Computed values

[r2SCAN] Cs3KPb2F9 [P-3m1, no. 164]: atomic volume = 21.9 Å^3/atom